{"formula": "Fe2CoGe", "sg": "C2/m", "xc": "PBEsol+DMFT", "largest local d moment surviving at long times in the paramagnet [μB]": 1.939, "max. instantaneous d moment [μB]": 2.394}
{"formula": "GePd2Sn", "sg": "Pmn21", "xc": "r²SCAN", "number of 4d electrons per palladium atom in filled states": 9.3, "DOS-weighted average of E − E_F over occupied Pd 4d states [eV]": -3.81, "number of 5s electrons per tin atom in filled states": 1.4, "DOS-weighted average of E − E_F over occupied Sn 5s states [eV]": -7.65, "number of 5p electrons per tin atom in filled states": 2.5, "DOS-weighted average of E − E_F over occupied Sn 5p states [eV]": -3.64}
{"formula": "Ti2RuRh", "sg": "Fm-3m", "case": "(110) surface, 4.3 Å film", "xc": "GGA-PBEsol", "work function [eV]": 4.31}
{"formula": "CaAg6Ga2", "sg": "P4/mmm", "case": "(112) surface", "xc": "r²SCAN", "r2SCAN-calculated energy of nondissociative adsorption of NH3 [eV]": -0.92}